DFT results

compound	symmetry	method	remark	result
TiVMo2Pd2	Imma	SevenNet-0 (machine-learned potential)	-	cell volume V (24 atoms) 366.2 Å³; volume per atom 15.26 Å³
Cu2ZrSeS2	C2/m	DFT-r2SCAN	-	cell volume (Z = 4) 483.8 Å³; volume per atom 20.16 Å³
Fe3Ge	Pm-3m	DFT-PBE	-	cell volume 48.12 Å³; number of formula units Z 1
Mg2CrSeO8	Amm2	CHGNet 0.3.0 (machine-learned potential)	-	unit cell volume 304.0 Å³; number of formula units Z 2
BaRhZn	P-6m2	DFT-r2SCAN	-	unit cell volume 76.02 Å³; number of formula units Z 1; volume per atom 25.34 Å³
TiV2C2	R-3m	TPSS	-	cell volume V (hexagonal axes) 158.6 Å³; number of atoms in the cell 15
BaSn2S3	Cmcm	DFT-PBE	-	volume of the unit cell (24 atoms) 768.1 Å³
W2Se3Te	Pmn2_1	PBE+D3(BJ)	-	unit-cell volume 252.6 Å³; number of formula units Z 2
In4PAsSb2	Pmm2	DFT-r2SCAN	-	unit cell volume 247.8 Å³; number of formula units Z 1
SiC	Pnnm	GFN1-xTB (tight binding)	-	unit-cell volume (8 atoms) 92.84 Å³
Ca12Rh5	I4/m	DFT-r2SCAN	-	cell volume 895.6 Å³; number of formula units Z 2
WMo	Cmmm	DFT-PBE	-	cell volume V 63.87 Å³; number of formula units Z 2
Mn3FeB4	Pm	DFT-HSE06	doubtful	conventional cell volume (8 atoms) 71.62 Å³; volume per atom 8.953 Å³
Mg2Cd2HgTe5	Imm2	r2SCAN+SOC	-	volume of the conventional unit cell 692.5 Å³; number of atoms in the cell 20
Pb5Zr3Sn2O15	R3m	DFT-PBE	-	cell volume (hexagonal axes) 1108 Å³; number of atoms in the cell 75
Ba2Pt2RhAuB4	C222	DFT-PBEsol	-	volume of the conventional unit cell 347.7 Å³; number of formula units Z 2; volume per atom 17.38 Å³